Formula; Space group; Case; Theory; Remark; Result; observed
Sc3Pt4Ge4; Immm; -; r²SCAN; -; "energy above the ground-state hull 57 meV/atom; cohesive energy E_c 5.54 eV atom⁻¹; DOS at E_F 0.34 per eV per atom; bare electronic specific heat coefficient γ 8.8 mJ/(mol K²); volumetric mass density 10.62 g cm⁻³; formation energy E_f calculated with spin–orbit coupling (SOC) -0.951 eV atom⁻¹"; -
B2 ScCo; -; -; r²SCAN; -; "energy above the ground-state hull 0.0 meV/atom; cohesive energy E_c 4.67 eV atom⁻¹; DOS at E_F 0.29 per eV per atom; bare electronic specific heat coefficient γ 1.34 mJ/(mol K²); volumetric mass density 5.58 g cm⁻³"; Sommerfeld coefficient 2.96 mJ/(mol K²) (CsCl type)
CoAlGe; P4/nmm, #129; +1% biaxial strain parallel to (110); PBEsol+DMFT; -; Sommerfeld coefficient γ 5.583 mJ/(mol K²); -
a-Ti–Bi–O (28.2 at.% Ti, 6.2 at.% Bi and 65.6 at.% O); -; -; r2SCAN+rVV10; a learned potential made the glass; "vibrational entropy at 300 K 2.27 k_B per atom; ZPE 70.4 meV/atom"; -
Y2FeCoGe4; Amm2, #38; -; r²SCAN; -; "energy above the ground-state hull 78 meV/atom; cohesive energy E_c 4.66 eV atom⁻¹; DOS at E_F 0.50 per eV per atom; bare electronic specific heat coefficient γ 9.52 mJ/(mol K²); volumetric mass density 6.74 g cm⁻³"; -
CoPt2Al4; R-3m, #166; -; r²SCAN; -; "energy above the ground-state hull 1 meV/atom; cohesive energy E_c 5.28 eV atom⁻¹; DOS at E_F 0.18 per eV per atom; bare electronic specific heat coefficient γ 2.94 mJ/(mol K²); volumetric mass density 9.02 g cm⁻³; formation energy E_f calculated with spin–orbit coupling (SOC) -0.920 eV atom⁻¹"; -
1T-NbSe2; -; -; PBEsol+DMFT; -; Sommerfeld coefficient γ 4.704 mJ/(mol K²); NbSe2 (2H, P63/mmc): Sommerfeld coefficient 18.51 mJ/(mol K²)
K3MoS4; I-43m, #217; -; PBEsol+DMFT; -; Sommerfeld coefficient γ 24.704 mJ/(mol K²); -
Pt2Ni3; R-3m, #166; -; PBEsol+DMFT; -; Sommerfeld coefficient γ 62.45 mJ/(mol K²); -
HfTiAg2; P4mm, #99; -; PBEsol+DMFT; -; Sommerfeld coefficient γ 6.104 mJ/(mol K²); -
Zn2Sn2SbAs3; C2, #5; -; r2SCAN+rVV10, harmonic, at constant volume; -; constant-volume heat capacity at 298 K (r2SCAN, harmonic approximation) 189.6 J/(mol K); -
PdGaAl; F-43m, #216; -; r²SCAN; -; "energy above the ground-state hull 75 meV/atom; cohesive energy E_c 4.05 eV atom⁻¹; DOS at E_F 0.35 per eV per atom; bare electronic specific heat coefficient γ 2.49 mJ/(mol K²); volumetric mass density 6.56 g cm⁻³"; -
MgSn4Te5; R-3m, #166; -; r2SCAN+rVV10; -; "heat capacity at constant volume (50 K) 153 J/(mol K); heat capacity at constant volume (100 K) 216 J/(mol K); heat capacity at constant volume (200 K) 240 J/(mol K); heat capacity at constant volume (298 K) 245 J/(mol K); heat capacity at constant volume (600 K) 248 J/(mol K); heat capacity at constant volume (1000 K) 249 J/(mol K)"; -
CuHg2GaTe4; I-42m, #121; -; r2SCAN+rVV10; -; "S_vib at 50 K 84.8 J/(mol K); S_vib at 100 K 176.8 J/(mol K); S_vib at 200 K 298.4 J/(mol K); S_vib at 298 K 374.4 J/(mol K); S_vib at 600 K 512.0 J/(mol K); S_vib at 1000 K 613.6 J/(mol K)"; -
BaSrNiSbO6; F-43m, #216; -; PBEsol+DMFT; -; Sommerfeld coefficient γ 10.48 mJ/(mol K²); -
Ba2Sr3Sb3; P63/mcm; -; r2SCAN+rVV10; -; "energy above the ground-state hull 20 meV/atom; cohesive energy E_c 3.55 eV atom⁻¹; DOS at E_F 0.13 per eV per atom; bare electronic specific heat coefficient γ 2.48 mJ/(mol K²); volumetric mass density 4.79 g cm⁻³; formation energy E_f calculated with spin–orbit coupling (SOC) -1.220 eV atom⁻¹"; -
Hf3FeCo2; P-3m1, #164; -; PBEsol+DMFT; -; Sommerfeld coefficient γ 21.786 mJ/(mol K²); -
Y3Mg2Zn2; C2/m; -; r²SCAN; -; "energy above the ground-state hull 58 meV/atom; cohesive energy E_c 2.90 eV atom⁻¹; DOS at E_F 0.81 per eV per atom; bare electronic specific heat coefficient γ 13.44 mJ/(mol K²); volumetric mass density 4.41 g cm⁻³"; -
rock-salt EuS; -; -; r2SCAN+rVV10; -; "energy above the ground-state hull 0.0 meV/atom; cohesive energy E_c 5.23 eV atom⁻¹; DOS at E_F 0.38 per eV per atom; bare electronic specific heat coefficient γ 1.80 mJ/(mol K²); volumetric mass density 6.15 g cm⁻³"; cohesive energy 204.8 kcal/mol (298 K), density 5.75 g/cm³ (cubic, theoretical density)
MnGaRhO6; P4_2nm, #102; -; r2SCAN+U; -; "energy above the ground-state hull 53 meV/atom; DOS at E_F 0.02 per eV per atom; bare electronic specific heat coefficient γ 0.54 mJ/(mol K²); volumetric mass density 6.03 g cm⁻³"; -
La2MnNi9; P4/mmm, #123; -; r²SCAN; -; "energy above the ground-state hull 251 meV/atom; cohesive energy E_c 4.42 eV atom⁻¹; DOS at E_F 0.62 per eV per atom; bare electronic specific heat coefficient γ 17.6 mJ/(mol K²); volumetric mass density 8.61 g cm⁻³"; -
NiCoSb2S2; P2_1, #4; -; r²SCAN; -; "energy above the ground-state hull 20 meV/atom; cohesive energy E_c 3.74 eV atom⁻¹; DOS at E_F 0.17 per eV per atom; bare electronic specific heat coefficient γ 2.46 mJ/(mol K²); volumetric mass density 6.87 g cm⁻³; formation energy E_f calculated with spin–orbit coupling (SOC) -0.342 eV atom⁻¹"; -
Ca3LaIr8; P3m1, #156; -; r²SCAN; -; "energy above the ground-state hull 11 meV/atom; cohesive energy E_c 6.19 eV atom⁻¹; DOS at E_F 0.60 per eV per atom; bare electronic specific heat coefficient γ 17.0 mJ/(mol K²); volumetric mass density 13.75 g cm⁻³; formation energy E_f calculated with spin–orbit coupling (SOC) -0.595 eV atom⁻¹"; -
Ba2Zn4In3Ga; P-4m2, #115; -; r²SCAN; -; "energy above the ground-state hull 72 meV/atom; cohesive energy E_c 2.37 eV atom⁻¹; DOS at E_F 0.41 per eV per atom; bare electronic specific heat coefficient γ 9.8 mJ/(mol K²); volumetric mass density 6.38 g cm⁻³"; -
D023 MnPd3; I4/mmm, #139; -; r²SCAN; -; "S_vib at 50 K 13.2 J/(mol K); S_vib at 100 K 48.4 J/(mol K); S_vib at 200 K 104.8 J/(mol K); S_vib at 298 K 142.0 J/(mol K); S_vib at 600 K 210.4 J/(mol K); S_vib at 1000 K 260.8 J/(mol K)"; -
ScPdPtAl; F-43m, #216; -; r²SCAN; -; "energy above the ground-state hull 21 meV/atom; cohesive energy E_c 5.46 eV atom⁻¹; DOS at E_F 0.44 per eV per atom; bare electronic specific heat coefficient γ 4.16 mJ/(mol K²); volumetric mass density 9.73 g cm⁻³; formation energy E_f calculated with spin–orbit coupling (SOC) -1.096 eV atom⁻¹"; -
SrGaGe; P3m1, #156; -; r²SCAN; -; "energy above the ground-state hull 13 meV/atom; cohesive energy E_c 3.46 eV atom⁻¹; DOS at E_F 0.38 per eV per atom; bare electronic specific heat coefficient γ 2.67 mJ/(mol K²); volumetric mass density 5.10 g cm⁻³"; -
ScIrAl2; Cmcm, #63; -; r²SCAN; -; "energy above the ground-state hull 75 meV/atom; cohesive energy E_c 5.49 eV atom⁻¹; DOS at E_F 0.56 per eV per atom; bare electronic specific heat coefficient γ 5.24 mJ/(mol K²); volumetric mass density 7.02 g cm⁻³; formation energy E_f calculated with spin–orbit coupling (SOC) -0.902 eV atom⁻¹"; -
Cs6PtCl2; Pnnm, #58; -; r2SCAN+rVV10; -; "energy above the ground-state hull 86 meV/atom; cohesive energy E_c 2.49 eV atom⁻¹; DOS at E_F 0.14 per eV per atom; bare electronic specific heat coefficient γ 2.88 mJ/(mol K²); volumetric mass density 3.37 g cm⁻³; formation energy E_f calculated with spin–orbit coupling (SOC) -0.973 eV atom⁻¹"; -
Y3ScIn12; P4/mmm, #123; -; r²SCAN; -; "energy above the ground-state hull 1 meV/atom; cohesive energy E_c 3.32 eV atom⁻¹; DOS at E_F 0.48 per eV per atom; bare electronic specific heat coefficient γ 17.9 mJ/(mol K²); volumetric mass density 7.28 g cm⁻³"; -
FeNiPt; Amm2, #38; -; r²SCAN; -; "energy above the ground-state hull 36 meV/atom; cohesive energy E_c 5.24 eV atom⁻¹; DOS at E_F 0.59 per eV per atom; bare electronic specific heat coefficient γ 4.20 mJ/(mol K²); volumetric mass density 13.36 g cm⁻³; formation energy E_f calculated with spin–orbit coupling (SOC) -0.231 eV atom⁻¹"; -
UFeGa; P-62m; -; r²SCAN; -; "energy above the ground-state hull 132 meV/atom; cohesive energy E_c 4.46 eV atom⁻¹; DOS at E_F 1.17 per eV per atom; bare electronic specific heat coefficient γ 8.31 mJ/(mol K²); volumetric mass density 11.7 g cm⁻³; formation energy E_f calculated with spin–orbit coupling (SOC) -0.160 eV atom⁻¹"; -